- CuSn15Te16 (space group R3m): r²SCAN+rVV10 net moment per formula unit 0.00 μB
- cubic Ba2FeLaO6 (space group Fm-3m, #225): SCAN (remark: not the ground state) net moment per formula unit 3.0 μB
- Zr7Ge2C6 (space group P63/mmc): r²SCAN net moment per formula unit 0.00 μB
- monoclinic GePb3S4 (space group Pm, #6): r²SCAN net moment per formula unit 0.00 μB
- tetragonal CoMn4Ni4Pt (space group P4/m, #83): GGA-PBEsol (remark: not the ground state) net moment per formula unit 15.61 μB
- monoclinic InSeCl (indium selenide chloride) (space group P2_1/c, #14): HSE06+D3 net moment per formula unit 0.00 μB
- alpha′-NaO5V2: BLYP (remark: in its own antiferromagnetic order) net moment per formula unit 0.00 μB
- tetragonal CoO2Rb (space group I-42d, #122): r²SCAN net moment per formula unit 0.00 μB